Calculated properties

Compound, Symmetry, System, Method, S at carrier concentration 1e+18 cm⁻³ and T = 600 K [μV K⁻¹], S at carrier concentration 1e+19 cm⁻³ and T = 600 K [μV K⁻¹], S at carrier concentration 1e+20 cm⁻³ and T = 600 K [μV K⁻¹], S at carrier concentration 1e+21 cm⁻³ and T = 600 K [μV K⁻¹]
cubic calcium metatantalate, -, electrons, HSE06 with spin–orbit coupling, -612, -415, -229, -92
Ca2CuZn2P3, P63/mmc, electrons, HSE06 with spin–orbit coupling, -671, -474, -280, -107